First-principles data

| formula | space group | system | theory | remark | result |
|---|---|---|---|---|---|
| F2OTi | No. 20 | - | r²SCAN+rVV10 and r²SCAN | - | largest shear thickness coupling k2 3.5 %; largest clamped film e31f 0.65 C/m²; largest harvesting figure 6.0 GPa |
| Ag7Pt | No. 12 | - | HISS | - | volume 17.3 Å³ per atom |
| CuPtZr4 | No. 123 | - | r2SCAN | - | density of states within about 0.4 eV of the Fermi level 0.651 states/eV per atom |
| CaP4 | No. 14 | (100) face, half a plane of Ca termination above P | r2SCAN | - | surface energy 0.81 J/m² |
| C6H12O12·2H2O | No. 2 | - | r²SCAN+rVV10 shifted to the HSE06 gap | - | refractive index at long wavelengths 1.58; electronic permittivity 2.50; refractive index at 589 nm 1.59; birefringence at long wavelengths 0.036; birefringence at 589 nm 0.037; Abbe number 91 |
| glassy O66.67Si33.33 | - | interstitial hydrogen atom, ⟨…⟩ over sites | HSE06 | this method failed its lab check; a learned potential made the glass; HSE06 spreads holes too much in silica | effective correlation energy U (charge 0) -1.14 eV |
| amorphous SiO2/largely crystalline HfO2 with an oxide layer of 50% Ba and 50% Th | - | - | r2SCAN | a learned potential made the glass | threshold shift -1.018 V; added thickness 3.145 Å; energy per cation from its crystalline oxide -0.488 eV |
| I5LiSnTl2 | No. 36 | - | r²SCAN+rVV10 | - | nearest neighbours (Li–I) 2.67 Å; nearest neighbours (Sn–I) 3.12 Å; nearest neighbours (Tl–I) 3.41 Å |